Simulation summary

crystal & space group & functional & result \\
\hline
CuLa$_2$O$_6$Rh & P$\bar{1}$ & r2SCAN+U & energy above hull 17 meV/atom; states at Fermi level 0.12 per eV per atom; unenhanced Sommerfeld coefficient 2.9 mJ/(mol K²); density 7.29 g/cm³ \\
In$_3$Rh$_4$Ta & P4/mmm & r²SCAN & energy above hull 28 meV/atom; cohesive energy 5.12 eV/atom; states at Fermi level 0.53 per eV per atom; unenhanced Sommerfeld coefficient 10.08 mJ/(mol K²); density 11.91 g/cm³; formation energy with spin-orbit coupling -0.511 eV/atom \\